Formula; Space group; System; Theory; Remark; Result
CaPdGe; P21/c; -; HSE06; -; electronic density of states near the Fermi level (within about 0.4 eV) 0.308 states/eV per atom
TiCuAl₂; P4/mmm; -; PET-OMAD-S (machine-learned potential); -; cell volume per atom 14 A^3/atom
Y₆AuSb₂; P6̄2m; 121Sb Mössbauer parameters; r2SCAN+rVV10; -; "Sb Mössbauer shift δ (w.r.t. InSb) 1.76 mm/s; electric quadrupole interaction parameter eQV_zz for antimony 0.72 mm/s; electric field gradient (EFG) V_zz at antimony nuclei -1.65 ×10²¹ V/m²; EFG asymmetry (Sb) 0.00"
Ag₂CuF₆; P2₁/c; -; r²SCAN; -; "B/G ratio 3.55; longitudinal wave velocity 4.09 km/s; transverse sound velocity 1.85 km/s; Debye-averaged speed of sound 2.09 km/s; Debye temperature θ_D 261 K; minimum phonon thermal conductivity 0.76 W m-1 K-1"
NbVS₂; Pnma; -; r²SCAN; -; maximum local spin magnetic moment μ_spin within a sphere 1.34 Bohr magnetons
KCrF₄; Cmcm; -; r2SCAN+U; -; average electron effective mass 1.40 m0
2D heterostructure PbI₂/InSe; -; -; r2SCAN+rVV10 with HSE06 band edges; this method failed a lab check: barrier for holes; valence-band edge of InSe above that of PbI₂ 0.344 eV
Cr₃W(PO₄)₆; P1; -; r2SCAN+U; -; "m*_DOS (electrons) 5.5 m0; effective density of states at the conduction band edge at 300 K 3.2e+20 per cm³; separation between the lowest conduction band and the next one of the same spin 0.01 eV; ΔE from CBM to opposite-spin CBM 1.92 eV; hole effective mass m_h* 14 m0; hole DOS effective mass 7.5 m0"
Ti₃TaCo₄; R3̄m; -; r²SCAN; -; calculated electronic band gap E_g with SOC included 0.00 eV
Mn2Ni3Ge; R-3m; Sb substituting for Ge, 1 in 4; GAM; -; "electronic density of states near the Fermi level (within about 0.4 eV) 0.626 states/eV per atom; degree of spin polarisation around E_F -30.84 %; net spin magnetization integrated over the cell 37.07 Bohr magnetons; highest spin magnetic moment among all atomic sites 3.952 Bohr magnetons"
spinel magnesium manganite; I4₁/amd; -; r2SCAN+rVV10; -; "theoretical density 4.37 g/cm^3; energy above the lowest-energy combination of other phases -2 meV per atom; energy of cohesion 5.28 eV/atom"
Ta3Au on AlN(0001); -; -; r2SCAN with HSE06 band edges; this method failed its lab check; "electron Schottky barrier 2.54 eV; hole Schottky barrier 3.07 eV"